| compound | symmetry | theory | remark | result |
|---|---|---|---|---|
| ZnTlAlSeTe3 | P1 | LDA | - | conventional cell volume (7 atoms) 206.3 Å³ |
| In3Al2N2P3 | Imm2 | PBEsol | - | conventional cell volume (Z = 2) 376.7 Å³ |
| Th3Si2 | P4/mbm | SevenNet-l3i5 (machine-learned potential) | - | conventional cell volume 256.3 Å³; number of formula units Z 2; volume per atom 25.63 Å³ |
| Ra2Pt | P-3m1 | r²SCAN+rVV10 | - | conventional cell volume (3 atoms) 142.7 Å³ |
| Sb2Al3As5 | R3m | LDA | - | conventional cell volume (hexagonal axes) 765.0 Å³; number of atoms in the cell 30 |
| PdGeO3 | Pmma | r²SCAN | - | conventional cell volume (10 atoms) 129.8 Å³ |
| KAl2(PO4)2F·4H2O | Pba2 | r²SCAN+rVV10 | - | conventional cell volume 491.9 Å³; number of formula units Z 2 |
| In2Sb2C4N2H16S7 | C2/c | r²SCAN+rVV10 | - | conventional cell volume 1876 Å³; number of atoms in the cell 132 |
| Hf2Pd3AgIn2 | P-4m2 | r²SCAN | - | conventional cell volume 143.0 Å³; number of formula units Z 1 |
| ordered PdGe0.5Si0.5 | Pmn2_1 | PET-OMAD-S (machine-learned potential) | - | conventional cell volume (8 atoms) 121.2 Å³ |
| Sr2ZrTiO6 | Pmm2 | PBEsol | - | conventional cell volume 131.3 Å³; number of formula units Z 1 |
| CoPtNi2 | I-4m2 | PET-OMat-S (machine-learned potential) | - | conventional cell volume (Z = 2) 96.80 Å³; volume per atom 12.10 Å³ |
| Sr2YFeO6 | Fm-3m | vdW-DF2 | not the ground state | conventional cell volume 556.9 Å³; number of formula units Z 4; volume per atom 13.92 Å³ |
| Th3As4 | R-3m | optB86b-vdW | - | conventional cell volume (hexagonal axes, Z = 3) 565.4 Å³ |
| LaMgGeI | R-3m | r²SCAN+D3(BJ) | - | conventional cell volume (hexagonal axes, Z = 6) 751.9 Å³ |
| AgZn2InSe4 | I-4 | r²SCAN+rVV10 | - | conventional cell volume 397.0 Å³; number of formula units Z 2 |
| LaNi | Cmcm | PBEsol | - | conventional cell volume (Z = 4) 173.4 Å³ |
| tetragonal Mo2B | I4/mcm | MACE-MPA-0 (machine-learned potential) | - | conventional cell volume (Z = 4) 144.4 Å³; volume per atom 12.03 Å³ |
| Bi2Se3 | P-31c | vdW-DF3-opt2 | - | conventional cell volume 2117 Å³; number of formula units Z 14 |
| ZnAl2S4 | I-4 | SevenNet-l3i5 (machine-learned potential) | - | conventional cell volume 298.8 Å³; number of atoms in the cell 14 |
| HgSn3 | P6_3/mmc | PET-OMAD-S (machine-learned potential) | - | conventional cell volume (8 atoms) 204.3 Å³ |
| Cr3MnAl2 | P4/mmm | r²SCAN | - | conventional cell volume (Z = 1) 79.98 Å³ |
| YMgZrN3 | Cmcm | r²SCAN | - | conventional cell volume 334.6 Å³; number of formula units Z 4 |
| IrCr2AsO8 | Cmmm | PBEsol | - | conventional cell volume 233.9 Å³; number of formula units Z 2 |